crystal, symmetry, functional, result
Hf2PbC, P6_3/mmc, MACE-MPA-0 (machine-learned potential), unit cell volume 143.0 Å³; number of formula units Z 2; volume per atom 17.87 Å³
MoS2, P4_2/mnm, DFT-r2SCAN, unit cell volume (Z = 2) 110.9 Å³
Sn4SSeTe2, Cmmm, vdW-DF-cx, unit cell volume (16 atoms) 469.9 Å³
KBeAs, C2/m, DFT-HSE06, unit cell volume 295.9 Å³; number of atoms in the cell 12; volume per atom 24.66 Å³
BaAgZn2, R-3m, vdW-DF-C09, "unit cell volume (hexagonal axes, Z = 3) 292.1 Å³; volume per atom 24.35 Å³"
RbPaAs2O6, R-3, DFT-r2SCAN, unit cell volume (hexagonal axes) 541.5 Å³; number of formula units Z 3
In3Ga3AlAs7, R3m, r2SCAN+D3(BJ)-ATM, unit cell volume (hexagonal axes) 1046 Å³; number of formula units Z 3; volume per atom 24.90 Å³
Ce3Bi2S, P-3m1, DFT-r2SCAN, unit cell volume (Z = 1) 187.4 Å³
D022 VNi3, I4/mmm, DFT-r2SCAN, unit cell volume 86.80 Å³; number of formula units Z 2; volume per atom 10.85 Å³
Tl2CdUS4, P2/m, r2SCAN+rVV10, unit cell volume 201.9 Å³; number of atoms in the cell 8
La6Ag3Au, Amm2, DFT-PBEsol, unit cell volume (Z = 2) 546.4 Å³
KMgRhCl6, P312, r2SCAN+rVV10, unit cell volume 232.2 Å³; number of formula units Z 1